| Compound | Symmetry | Theory | Remark | Result |
|---|---|---|---|---|
| Lu4GaNbO10 | Cc | SevenNet-0+D3(BJ) (machine-learned potential) | - | volume of the conventional unit cell (Z = 4) 900.9 Å³ |
| Co2Pt2IrAl | P4mm | MACE-MPA-0 (machine-learned potential) | - | cell volume V 81.50 Å³; number of formula units Z 1 |
| BaCuSeF | P4/nmm | r2SCAN meta-GGA | - | cell volume V 163.4 Å³; number of formula units Z 2; volume per atom 20.42 Å³ |
| NbCu2Al | P4/mmm | r2SCAN meta-GGA | - | unit cell volume (Z = 1) 55.23 Å³ |
| GdCo2 | F-43m | PET-OMat-S (machine-learned potential) | - | unit-cell volume 368.2 Å³; number of formula units Z 8 |
| Ta4VW3 | Pmmm | r2SCAN meta-GGA | - | volume of the conventional unit cell (Z = 1) 133.5 Å³ |
| Ca3RhN3 | P63/m | r2SCAN meta-GGA | - | unit cell volume (14 atoms) 227.4 Å³ |
| Y16O21N2 | P1 | HSE06 hybrid DFT | - | unit cell volume 600.6 Å³; number of formula units Z 1 |
| ScSbNi2O6 | R3 | SevenNet-l3i5 (machine-learned potential) | not the ground state | volume of the unit cell (hexagonal axes, Z = 3) 336.1 Å³ |
| NaCu2S2 | I4/mmm | r2SCAN meta-GGA | - | unit-cell volume 173.9 Å³; number of atoms in the cell 10; volume per atom 17.39 Å³ |
| Cd5S2Te3 | R3m | PET-OMat-S (machine-learned potential) | - | conventional cell volume (hexagonal axes) 962.3 Å³; number of atoms in the cell 30 |
| In2Al4P3Bi3 | P3m1 | GGA-PBEsol | - | volume of the unit cell 328.3 Å³; number of formula units Z 1; volume per atom 27.36 Å³ |
| MgCd3Te4 | P-43m | r2SCAN+rVV10 | - | cell volume V (8 atoms) 274.1 Å³; volume per atom 34.26 Å³ |
| CrAs | Pnma | revPBE+D3 | - | unit cell volume 114.9 Å³; number of atoms in the cell 8; volume per atom 14.36 Å³ |
| TlCuMn2Se3 | Cmme | r2SCAN meta-GGA | - | unit cell volume (28 atoms) 656.6 Å³ |
| NiGe | P213 | GGA-PBEsol | - | volume of the unit cell 101.2 Å³; number of formula units Z 4 |
| Na2LaO6I | R-3 | r2SCAN+rVV10 | - | conventional cell volume (hexagonal axes) 410.5 Å³; number of atoms in the cell 30; volume per atom 13.68 Å³ |
| CdHgZn4S4Se2 | Cm | Stillinger-Weber (force field) | - | unit cell volume 539.2 Å³; number of atoms in the cell 24; volume per atom 22.47 Å³ |
| ThCuAs2 | P4/nmm | r2SCAN meta-GGA | - | cell volume V 161.7 Å³; number of atoms in the cell 8 |
| Cu2ScAl3O8 | R-3m | MACE-MPA-0 (machine-learned potential) | - | unit cell volume (hexagonal axes) 432.2 Å³; number of atoms in the cell 42; volume per atom 10.29 Å³ |
| La3LuLi4O4 | I4mm | GGA-PBEsol | - | unit cell volume 551.2 Å³; number of atoms in the cell 24 |
| GaTeI | P3m1 | r2SCAN+D4 | - | volume of the unit cell (3 atoms) 105.6 Å³ |
| Cd3InCr8AsSe3S12 | Pm | r2SCAN meta-GGA | - | cell volume V 564.8 Å³; number of formula units Z 1; volume per atom 20.17 Å³ |
| Hg3SeTe2 | P-3m1 | PET-OMat-S (machine-learned potential) | - | volume of the unit cell 165.6 Å³; number of atoms in the cell 6 |